First-principles data

formula	symmetry	system	method	result
Am2TiO4	I4/mmm	-	r2SCAN+U	interband ε2 (3 eV) 2.9; interband ε2 (5 eV) 3.8
(11-20) MoCrC surface	P3m1	film 4.4 angstroms in thickness	TASK	work function 3.4 eV
Rh3VS4	P-43m	-	r2SCAN meta-GGA	absorption of a small sphere in water (400 to 700 nm) 18 μm²/μm³; absorption of a small sphere in water (700 to 1350 nm) 6.0 μm²/μm³
V4Zn	I4/mmm	-	r2SCAN meta-GGA	plasma frequency 3.45 eV; rms Fermi velocity 2.52 ×10⁵ m/s; resistivity times mean free path 11.1 ×10⁻¹⁶ Ω m²; lowest plasma frequency 2.23 eV; highest plasma frequency 3.92 eV; resistivity times mean free path along best axis 8.60 ×10⁻¹⁶ Ω m²